DFT results

formula & space group & functional & result \\
\hline
triclinic CsIn(SeO$_3$)Br$_2$ & P-1, no. 2 & hybrid DFT (HSE06) & unit cell volume (16 atoms) 469.3 Å³; volume per atom 29.33 Å³ \\
orthorhombic ThNiSn & Pnma, no. 62 & DFT (r2SCAN) & cell volume 262.9 Å³; number of formula units Z 4 \\
cubic Ta$_2$MoTc & Fm-3m, no. 225 & DFT (r2SCAN) & unit cell volume 260.5 Å³; number of formula units Z 4 \\
CrI2 & Cmc21 & PET-OMat-S+D3(BJ) (machine-learned potential) & unit cell volume (12 atoms) 381.9 Å³ \\
monoclinic CrVO$_3$ & P2/c, no. 13 & r2SCAN+U & unit cell volume 198.8 Å³; number of formula units Z 4; volume per atom 9.940 Å³ \\
triclinic Cd$_3$ZnS$_3$Te & P1, no. 1 & Stillinger-Weber (force field) & unit cell volume 204.8 Å³; number of atoms in the cell 8; volume per atom 25.60 Å³ \\
trigonal BiNiNpO$_6$ & P-31c, no. 163 & r2SCAN+U & conventional cell volume 245.9 Å³; number of formula units Z 2 \\
tetragonal BaAg$_6$Se$_4$ & I4/mmm, no. 139 & DFT (r2SCAN) & unit cell volume (22 atoms) 511.9 Å³ \\